NH4Cl (space group P-43m)
functional: r2SCAN meta-GGA
elastic constant C33: 47.4 GPa
elastic constant C44: 13.3 GPa
elastic constant C66: 13.3 GPa

Mn6CN2 (space group P-31m)
functional: DFT-LDA
remark: doubtful: it relaxed to a cell whose proportions differ from the given one's by over 8%
elastic constant C33: 585.5 GPa
elastic constant C44: 183.3 GPa
largest spin moment on one atom: 0.000 μB
Poisson's ratio (Hill average): 0.303
longitudinal speed of sound in a polycrystal: 8.563 km/s
transverse speed of sound in a polycrystal: 4.553 km/s

Al6 Ca4 O16 W1 (space group I-43m)
functional: BLYP
elastic constant C33: 107 GPa
elastic constant C44: 52.5 GPa
elastic constant C66: 52.5 GPa

As1 Cs2 P1 Sr2 (space group P4mm)
functional: HSE06 hybrid DFT
elastic constant C33: 32.55 GPa
elastic constant C44: 4.30 GPa
Poisson's ratio (Hill average): 0.304
longitudinal speed of sound in a polycrystal: 2.884 km/s
transverse speed of sound in a polycrystal: 1.530 km/s
elastic Debye temperature: 148.4 K

chalcopyrite copper gallium diselenide (space group I-42d)
functional: revPBE+D3
elastic constant C33: 93.2 GPa
elastic constant C44: 40.1 GPa
elastic constant C66: 41.0 GPa

Al1 C3 Ta4 (space group P6_3/mmc)
functional: optB86b-vdW
elastic constant C33: 423 GPa
elastic constant C44: 145 GPa
elastic constant C66: 164 GPa

eta-TiNi3
functional: HSEsol
elastic constant C33: 422 GPa
elastic constant C44: 98.9 GPa
elastic constant C66: 124 GPa

Al2 Cu1 Pt3 (space group P3m1)
functional: DFT (PBEsol)
elastic constant C33: 348.7 GPa
elastic constant C44: 60.27 GPa
Poisson's ratio (Hill average): 0.358
longitudinal speed of sound in a polycrystal: 4.449 km/s
transverse speed of sound in a polycrystal: 2.089 km/s
elastic Debye temperature: 288.5 K